According to DFT (r2SCAN), the (112) surface of CaCu4Si3 (space group P4/mmm, no. 123) has a work function φ of 4.4 eV. At the r²SCAN+rVV10 level, La2YZrO (space group P4/mmm) shows a Bader volume averaged over La sites of 27.6 Å^3, a Bader volume averaged over Y sites of 20.1 Å^3, a Bader volume averaged over Zr sites of 37.1 Å^3 and a Bader volume averaged over O sites of 12.6 Å^3.